| crystal | space group | system | method | remark | highest phonon wavenumber at q = 0 (without LO–TO splitting) [cm-1] |
|---|---|---|---|---|---|
| Sr3STe2 | I4/mmm | - | PET-OMat-S (machine-learned potential) | without LO-TO splitting | 205 |
| Hg2Zn3S2Te3 | Imm2 | -1% uniaxial strain along [100] | DFT (PBEsol) | without LO-TO splitting | 270 |
| Hf1 Mg1 O6 Sc2 | R3, no. 146 | - | r2SCAN meta-GGA | without LO-TO splitting | 676 |
| F6 Fe1 Mg1 | P-1, no. 2 | - | r2SCAN+U | without LO-TO splitting | 620 |
| Bi1 Li2 Sc1 Te4 | P2/m, no. 10 | in the unit cell of Li₂YBiTe₄ | r2SCAN meta-GGA | without LO-TO splitting | 221 |
| ordered Ga₀.₅Al₀.₅P₀.₂₅Sb₀.₅As₀.₂₅ | C2, no. 5 | - | DFT-LDA | without LO-TO splitting | 408 |
| lithium orthotellurate | R-3, no. 148 | - | r2SCAN meta-GGA | without LO-TO splitting | 702 |
| V2GaN | R-3m | - | r2SCAN meta-GGA | without LO-TO splitting | 646 |
| Ag3 Ba2 Ga1 | Pmm2, no. 25 | - | MACE-MPA-0 (machine-learned potential) | without LO-TO splitting | 141 |
| Cr6 Ir1 Rh1 | Pm-3, no. 200 | - | PET-OMat-S (machine-learned potential) | without LO-TO splitting | 246 |
| Ta2MoNi | P4/mmm | - | PET-OMat-S (machine-learned potential) | without LO-TO splitting | 242 |
| Rh2 Sn1 Y1 | I4/mmm, no. 139 | [110], [001] shear strain component = +4.5% | DFT (PBEsol) | without LO-TO splitting | 213 |